DFT results

Task: estimate the DFT (r2SCAN) result for MgTa2O6 (Pbcn).
Answer: wavenumber of the most intense Raman band 910 cm^-1, strongest Raman peak area as % of total spectral area 29, absolute Raman scattering efficiency of the strongest line 220 ×10⁻⁹ per cm per sr, Raman efficiency summed over all modes 760 ×10⁻⁹ per cm per sr and average ion-clamped dielectric constant 4.19